First-principles data

Ir1 La6 O12 (R3̄, No. 148) (at 600 K) was studied in DFT-r2SCAN, where its frequency below which heat is carried (50%) equals 53 cm-1 and its frequency below which heat is carried (90%) equals 134 cm-1.
Within r²SCAN+rVV10, Ba3YScS6 (R-3c) (at 300 K) is found to have a frequency below which heat is carried (50%) of 40 cm-1 and a frequency below which heat is carried (90%) of 173 cm-1.
Within r²SCAN+rVV10, Mn1 O8 Se2 (C2/m, No. 12) (at 300 K) is found to have a frequency below which heat is carried (90%) of 422 cm-1.
F1 K5 O16 Pr4 Si4 (I4̄, No. 82) (at 600 K) was studied in DFT-r2SCAN, where its frequency below which heat is carried (50%) equals 53 cm-1 and its frequency below which heat is carried (90%) equals 150 cm-1.
Ca1 Cu1 O3 Sr1 (C2/m, No. 12) (at 300 K) was studied in DFT-r2SCAN, where its frequency below which heat is carried (50%) equals 77 cm-1 and its frequency below which heat is carried (90%) equals 219 cm-1.
alpha-thorium tetrachloride (at 300 K) was studied in r²SCAN+rVV10, where its frequency below which heat is carried (50%) equals 29 cm-1 and its frequency below which heat is carried (90%) equals 80 cm-1.
Within DFT-r2SCAN, Ca2ZnSnO5 (Cmc21) (at 600 K) is found to have a frequency below which heat is carried (50%) of 90 cm-1 and a frequency below which heat is carried (90%) of 261 cm-1.
Within r²SCAN+U, As1 Mn1 O6 Pt1 (C2/c, No. 15) (at 300 K) is found to have a frequency below which heat is carried (50%) of 79 cm-1 and a frequency below which heat is carried (90%) of 166 cm-1.